DFT results

1. 3R-NbS2 (R3m), +1% uniaxial strain along [11-20]: r2SCAN+D3(BJ) (remark: doubtful: the average over energy may be far from the value at the Fermi level itself, and can even change the other way) near-Fermi-level density of states (DOS, window half-width ≈ 0.2 eV) 0.928 states/eV per atom
2. ZrTiAs2 (P6_3mc): HSE06 near-Fermi-level density of states (DOS, window half-width ≈ 0.2 eV) 0.277 states/eV per atom
3. AgCuAu2Sn2 (Immm), uniaxial strain ∥ [100]: +2%: PBEsol near-Fermi-level density of states (DOS, window half-width ≈ 0.2 eV) 0.328 states/eV per atom, strain energy Es 1.375 meV atom⁻¹, axial stress under uniaxial loading (tensile positive) 1.249 GPa
4. CaCu4In (F-43m), uniaxial strain ∥ [001]: -1.5%: r2SCAN+D3(BJ) near-Fermi-level density of states (DOS, window half-width ≈ 0.2 eV) 0.441 states/eV per atom
5. IrCoGe2 (Fm-3m): r2SCAN near-Fermi-level density of states (DOS, window half-width ≈ 0.2 eV) 0.287 states/eV per atom, average vF 8.158 10⁵ m/s, spin polarization P close to the Fermi level 32.25 %, largest atomic spin magnetic moment 1.542 μB
6. AuIn2 (Fm-3m), +1.5% uniaxial strain along [110], other dimensions held: PBEsol+SOC near-Fermi-level density of states (DOS, window half-width ≈ 0.2 eV) 0.353 states/eV per atom, average vF 11.07 10⁵ m/s
7. PdAl4Si(110) surface (I4_1/amd), 8.4 Å thick layer: HSE06 near-Fermi-level density of states (DOS, window half-width ≈ 0.2 eV) 0.291 states/eV per atom
8. CoCuAuNi2 (P4mm): LDA near-Fermi-level density of states (DOS, window half-width ≈ 0.2 eV) 1.006 states/eV per atom, spin polarization P close to the Fermi level -55.11 %, largest atomic spin magnetic moment 1.694 μB
9. Pt3Bi4Te2 (P31m): PBEsol near-Fermi-level density of states (DOS, window half-width ≈ 0.2 eV) 0.390 states/eV per atom
10. Pb2CuO2Cl2 (I4/mmm): PBEsol near-Fermi-level density of states (DOS, window half-width ≈ 0.2 eV) 0.154 states/eV per atom
11. TiFe2B4 (Immm): SCAN+rVV10 (remark: doubtful) near-Fermi-level density of states (DOS, window half-width ≈ 0.2 eV) 0.497 states/eV per atom
12. IrCu3 (C2/m): PBEsol near-Fermi-level density of states (DOS, window half-width ≈ 0.2 eV) 0.682 states/eV per atom, average vF 3.754 10⁵ m/s
13. CuPdN2 (I-42d): MVS near-Fermi-level density of states (DOS, window half-width ≈ 0.2 eV) 0.645 states/eV per atom
14. VHg (R-3m): r2SCAN (remark: not the ground state; doubtful: it relaxed to a cell whose proportions differ from the given one's by over 8%) near-Fermi-level density of states (DOS, window half-width ≈ 0.2 eV) 0.830 states/eV per atom, average vF 2.663 10⁵ m/s, spin polarization P close to the Fermi level 50.55 %, largest atomic spin magnetic moment 2.210 μB, structural energy difference relative to the P21/m form 69.49 meV atom⁻¹
15. PdAuIn2(110) surface (P4/mmm), 4.7 Å thick layer: BEEF-vdW (remark: doubtful: the k-mesh, or the interpolation on it, may be too coarse) near-Fermi-level density of states (DOS, window half-width ≈ 0.2 eV) 0.303 states/eV per atom
16. Ta2W3C2N3 (Amm2): BLYP near-Fermi-level density of states (DOS, window half-width ≈ 0.2 eV) 0.192 states/eV per atom
17. Fe4Ti3Si (Im-3m), at 10 GPa: rSCAN near-Fermi-level density of states (DOS, window half-width ≈ 0.2 eV) 0.112 states/eV per atom
18. HfAgZn, (11-20)-oriented slab, around 9 angstroms thick, outermost silver swapped out for indium: BEEF-vdW near-Fermi-level density of states (DOS, window half-width ≈ 0.2 eV) 0.555 states/eV per atom
19. Cd5Al2 (I4/mmm), at 2.5 GPa: PBEsol near-Fermi-level density of states (DOS, window half-width ≈ 0.2 eV) 0.315 states/eV per atom
20. TiNiGa (P-62m): PBEsol near-Fermi-level density of states (DOS, window half-width ≈ 0.2 eV) 0.636 states/eV per atom
21. Sc5SbTe4 (Immm): r2SCAN near-Fermi-level density of states (DOS, window half-width ≈ 0.2 eV) 0.677 states/eV per atom
22. TiVN2 (C2/m), -0.75% uniaxial strain along [001]: PBEsol near-Fermi-level density of states (DOS, window half-width ≈ 0.2 eV) 0.386 states/eV per atom, strain energy Es 0.707 meV atom⁻¹, axial stress under uniaxial loading (tensile positive) -3.205 GPa
23. CaYSbS (R3m): PBEsol near-Fermi-level density of states (DOS, window half-width ≈ 0.2 eV) 0.158 states/eV per atom, average vF 4.418 10⁵ m/s, Hill shear modulus 34.41 GPa, E_VRH 85.65 GPa, c11 93.22 GPa, c12 30.63 GPa
24. WGeO4 (P4/mmm), at 6 GPa: LDA near-Fermi-level density of states (DOS, window half-width ≈ 0.2 eV) 0.514 states/eV per atom